First-principles data

| Crystal | Symmetry | Method | Result |
|---|---|---|---|
| CCl2F2 | Fdd2 | PBEsol+D3(BJ) | conventional cell volume (Z = 8) 714.9 Å³ |
| thallium nickel chromium sulfide TlNiCrS$_{3}$ | P2$_{1}$/m | r²SCAN | unit cell volume (12 atoms) 247.6 Å³; volume per atom 20.63 Å³ |